r2SCAN gives In2 Mg2 N4 Sr1 (P4/m, #83) a magnetic moment of 0.00 μB/formula unit.
r²SCAN+U predicts that BeMoO4 (I-4) has a magnetic moment of 0.00 μB/formula unit.
r2SCAN predicts that Mg3BeFe8O16 (P63mc) has a net magnetic moment per f.u. of 20.00 μB.
HLE16 predicts that In2MnHf2S6 (C2/m) (remark: another spin order may be lower) has a net magnetic moment per f.u. of 5.00 μB.
r2SCAN predicts that Ru7 Si6 Tb4 (Im-3m, #229) (remark: 4f moments left out) has a magnetic moment of 0.00 μB/formula unit.
PBE+U predicts that Mn6PbO8 (Fm-3m) (remark: another spin order may be lower) has a net moment per formula unit of 26.01 μB.
BEEF-vdW gives Cu1 Na1 Nb2 S4 (R-3m, #166) a total spin moment of 0.00 μB per formula unit.
LDA gives Mn5Ge (P-3m1) a net moment per formula unit of 1.50 μB.
r2SCAN gives Au5 Bi1 K4 (C2/m, #12) a total magnetic moment of 0.00 μB/formula unit.
LDA gives Ca2 Hf1 O6 Ru1 (I4/m, #87) (remark: another spin order may be lower) a net magnetic moment of 2.0 μB per formula unit.
r²SCAN+rVV10 predicts that La1 Sb1 Si1 Zn1 (Cmcm, #63) has a magnetic moment of 0.00 μB per formula unit.
r²SCAN+U predicts that Mg1 O3 V1 (Cc, #9) has a total spin moment of 1.0 μB per formula unit.
r2SCAN gives ZrCo (Cmcm) a total spin moment per formula unit of 0.00 μB.
r²SCAN+rVV10 gives RbTlCrO4 (Pnma) a total spin moment per formula unit of 0.00 μB.
r2SCAN predicts that H1 Pt2 Ti1 (I-4m2, #119) (remark: the magnetic order is undecided) has a total magnetic moment of 0.67 μB/formula unit.
PBE gives Ca3 Fe3 Sb4 (Fdd2, #43) a net magnetic moment per f.u. of 0.00 μB.
HSE06 gives MnCoGa (I4mm) a total spin moment of 5.20 μB per formula unit.
r2SCAN predicts that AgScV2Te4 (Pmna) has a magnetic moment of 0.00 μB per formula unit.
r2SCAN gives B4 O11 P2 (C2, #5) a total magnetic moment per formula unit of 0.00 μB.
r²SCAN+rVV10 gives PdTe (palladium monotelluride) (R3m, #160) a net magnetic moment of 0.00 μB per formula unit.
HSE06 predicts that Co1 Ga1 Ru1 V1 (P4mm, #99) (remark: another spin order may be lower) has a total magnetic moment of 1.14 μB/formula unit.
PBE gives Br8 I4 Na3 Y3 (P2/m, #10) a magnetic moment of 0.00 μB/formula unit.
PBE predicts that Sc5 Tl3 (P63/mcm, #193) has a magnetic moment per formula unit of 0.00 μB.
PBEsol predicts that Co1 Si1 Sr1 (P4/nmm, #129) has a magnetic moment per formula unit of 0.00 μB.
BEEF-vdW gives VTe2 (P-3m1) (remark: doubtful: it relaxed to a cell whose proportions differ from the given one's by over 8%; other calculations of this phase find no net moment) a magnetic moment of 1.23 μB per formula unit.
HSE06 gives Mo2 Se2 Te4 V1 (P3m1, #156) a net moment per formula unit of 1.00 μB.
r2SCAN predicts that Ba1 Ir1 O4 (P-1, #2) (remark: the magnetic order is undecided) has a total magnetic moment of 0.00 μB/formula unit.
r²SCAN+rVV10 predicts that C12H9GdN2O8 (Cc, #9) has a total magnetic moment of 7.00 μB/formula unit.
HSE06 gives Al3 Co3 Cu1 Ir1 (P4mm, #99) (remark: another spin order may be lower) a net magnetic moment of 4.67 μB/formula unit.
r²SCAN+rVV10 predicts that LiBiO2 (P-3m1) has a net magnetic moment of 0.00 μB per formula unit.
r2SCAN predicts that Cu7Hg6 (I-43m) has a net moment of 0.00 μB/formula unit.
r2SCAN gives Ba3 H1 O13 Sr1 Ti6 (Cmmm, #65) a magnetic moment of 0.00 μB per formula unit.